We ran DFT (r2SCAN) on MnFeRhGe in Pmn2$_{1}$ and found that its magnetic moment per formula unit is 0.00 μB. We ran DFT (r2SCAN) on Ba3ScInN4 in P21/m and found that its total magnetic moment per formula unit is 0.00 μB. When La$_{4}$NiFe$_{3}$O$_{12}$ in P$\bar{1}$ is calculated with r2SCAN+U, the net magnetic moment is 6.0 μB/formula unit. When Cr$_{2}$Se$_{3}$ in P$\bar{3}$1c is calculated with vdW-DF, the magnetic moment per formula unit is 6.00 μB. When Lu2Mo3O12 in Fmm2 is calculated with r2SCAN+D4, the total spin moment is 0.00 μB per formula unit. When Ba$_{3}$BiBr$_{2}$ in Immm is calculated with r2SCAN+rVV10, the total spin moment is 0.00 μB/formula unit. We ran DFT (r2SCAN) on Mn$_{2}$SnAl in P4/mmm (remark: doubtful: it relaxed to a cell whose proportions differ from the given one's by over 8%; another spin order may be lower) and found that its total spin moment per formula unit is 6.74 μB. We ran DFT (r2SCAN) on Rb$_{2}$CuAuF$_{8}$ in Fmmm and found that its net magnetic moment is 0.00 μB/formula unit. When B20 MnSi is calculated with DFT-PBEsol, the net moment is 0.90 μB/formula unit. When Pb$_{2}$NiF$_{6}$ in P4$_{2}$/ncm is calculated with r2SCAN+U+rVV10, the magnetic moment is 0.00 μB/formula unit. When In$_{3}$Se$_{4}$ in P$\bar{4}$3m is calculated with r2SCAN+rVV10, the magnetic moment is 0.00 μB per formula unit. When Cs$_{3}$CaCe$_{2}$S$_{6}$ in C2/m is calculated with r2SCAN+rVV10, the total magnetic moment is 0.00 μB per formula unit. We ran r2SCAN+U on Tl$_{3}$MoF$_{6}$ in R$\bar{3}$m and found that its magnetic moment is 3.0 μB/formula unit. When rhombohedral BiFeO$_{3}$ in R3c is calculated with AM05, the total magnetic moment per formula unit is 0.00 μB. We ran r2SCAN+rVV10 on GaGeSe in P$\bar{3}$m1 and found that its magnetic moment per formula unit is 0.00 μB. We ran r2SCAN+U+rVV10 on KCoInCl6 in C2 and found that its net magnetic moment per formula unit is 0.00 μB. When AgMoF$_{6}$ in P4$_{2}$/mcm is calculated with r2SCAN+U (remark: the magnetic order is undecided), the magnetic moment is 1.00 μB/formula unit. When Sc$_{6}$Ni$_{16}$Si$_{7}$ G-phase is calculated with DFT-PBE, the net moment per formula unit is 0.00 μB. We ran HSEsol on Cu$_{8}$MgBe$_{15}$Ga$_{8}$Te$_{32}$ in P$\bar{4}$ and found that its magnetic moment is 0.00 μB per formula unit. When LiBa2TcO6 in Fm-3m is calculated with r2SCAN+rVV10, the magnetic moment is 0.00 μB per formula unit. When MgTaCo4Ga2 in P4/mmm is calculated with DFT (r2SCAN) (remark: another spin order may be lower), the total magnetic moment per formula unit is 1.60 μB. We ran hybrid DFT (HSE06) on SmIrPt in Imma (remark: another spin order may be lower) and found that its magnetic moment per formula unit is 5.24 μB. When Nb$_{3}$Se$_{2}$ in I4/mmm is calculated with r2SCAN+D4, the net magnetic moment is 0.00 μB/formula unit. We ran DFT-PBEsol on rock-salt LaS and found that its magnetic moment is 0.00 μB/formula unit. We ran DFT-PBEsol on NaCoCl$_{3}$ in Cmcm (remark: another spin order may be lower) and found that its net moment per formula unit is 3.0 μB. We ran DFT (r2SCAN) on Fe$_{4}$Co$_{3}$ in R3 (remark: another spin order may be lower) and found that its total magnetic moment is 16.34 μB per formula unit. We ran DFT (r2SCAN) on V$_{2}$MoZn in Cmmm and found that its total spin moment is 0.00 μB/formula unit. We ran DFT (r2SCAN) on ReBe$_{3}$ in Pm$\bar{3}$m and found that its net moment is 0.00 μB/formula unit. We ran DFT (r2SCAN) on La$_{7}$Rh$_{3}$ in P6$_{3}$mc and found that its net magnetic moment is 0.00 μB per formula unit. When BaMn$_{2}$PSb in I4mm is calculated with DFT-PBEsol (remark: other calculations of this phase find no net moment), the magnetic moment per formula unit is 3.39 μB. When NaTlFe$_{2}$O$_{6}$ in Pmn2$_{1}$ is calculated with r2SCAN+U, the net moment per formula unit is 8.0 μB. We ran RPBE on TaVSe$_{5}$ in I4mm and found that its magnetic moment per formula unit is 0.45 μB.